Task: estimate the r²SCAN result for Ni$_3$PdCo$_2$Fe$_4$ (Amm2).
Answer: unit cell volume (20 atoms) 232.2 Å³

Task: estimate the r²SCAN result for PdRh$_2$Ge$_2$ (P4/mbm).
Answer: unit cell volume 144.6 Å³, number of atoms in the cell 10 and volume per atom 14.46 Å³

Q: What does vdW-DF-cx give for 1T-TiS2 (P-3m1)?
A: The volume of the conventional unit cell (3 atoms) is 55.02 Å³.

Task: estimate the r²SCAN result for AlAgSrGe$_2$ (I$\bar{4}$m2).
Answer: conventional cell volume 213.8 Å³ and number of atoms in the cell 10